Computed values

Calculations on LaCoAl6 (space group P4/mmm) with HSE06 yield a density of states within about 0.2 eV of the Fermi energy of 0.354 states/eV per atom.

Calculations on Pd2CuAu (space group R-3m) with r²SCAN yield a Pd 4d PDOS at EF (states/eV/Pd atom) of 0.73, a Cu 3d PDOS at EF (states/eV/Cu atom) of 0.16 and an Au 5d PDOS at EF (states/eV/Au atom) of 0.067.

With r2SCAN+rVV10, we obtain for amorphous Zr50Al28Hf16Nb6 oxide (remark: a learned potential made the glass; this method failed its lab check; its conductivities tend to be low) a harmonic (Allen-Feldman) thermal conductivity at 600 K of 1.23 W/(m·K).

With HSE06, we obtain for vacancy-assisted diffusion of substitutional fluorine on oxygen sites in wurtzite BeO (space group P63mc) (+3 charge state) (remark: The guest and the vacancy have formal charges of one sign, so they may repel, and be kept together only by the definition) an Em in the (0 0 1) plane of 2.24 eV and a maximum E_saddle among steps that move the dopant of 1.40 eV.

With r2SCAN+rVV10 shifted to the HSE06 gap, we obtain for C19H12O2S (space group P-1) a theoretical absorption threshold measured from the band-gap energy of 0.01 eV, an E_onset (direct absorption, α = 10/μm) of 2.07 eV and an ideal solar conversion efficiency of a 0.5 micron thick PV cell without phonon-assisted absorption of 22.9 %.

Calculations on n-type carriers in Sr3Al2Ge4 (space group C2/m) with HSE06 + spin-orbit coupling yield a S at carrier concentration 1e+18 cm⁻³ and T = 900 K of -18 μV/K, a S at carrier concentration 1e+19 cm⁻³ and T = 900 K of -31 μV/K, a S at carrier concentration 1e+20 cm⁻³ and T = 900 K of -110 μV/K and a S at carrier concentration 1e+21 cm⁻³ and T = 900 K of -99 μV/K.

With r²SCAN, we obtain for trigonal Li2ZrF6(0001) (outermost layer a half-occupied layer of Li, subsurface 3 F, from the bulk band edges) a surface electron affinity of 0.86 eV.

Calculations on hcp Eu (space group P63/mmc) with r²SCAN yield a formation energy per atom of 0.01 eV/atom.

With r2SCAN+D4, we obtain for Sb3Se4 (space group R-3m) a mean atomic volume of 27.2 Å³/atom.

With r²SCAN, we obtain for Sc4GaAlO (space group Cmcm) a Sc 3d PDOS at EF (states/eV/Sc atom) of 0.30, a Ga 4s PDOS at EF (states/eV/Ga atom) of 0.004, a Ga 4p PDOS at EF (states/eV/Ga atom) of 0.065, an Al 3p PDOS at EF (states/eV/Al atom) of 0.082 and an O 2p PDOS at EF (states/eV/O atom) of 0.009.

With r²SCAN, we obtain for Ti3Mn2Co (space group P4/mmm) a modulus of elasticity in shear of 69.8 GPa, an elastic modulus of 179 GPa, a transverse contraction ratio of 0.28, a density ρ of 6.54 g cm⁻³, a bulk modulus of elasticity of 135 GPa and a universal anisotropy index A^U of 0.35.

With MS-PBEl, we obtain for Sc2Ni3MnGe4 (space group P-4m2) (remark: doubtful: it includes the strain energy of another functional's geometry) a formation energy per atom of -0.60 eV/atom.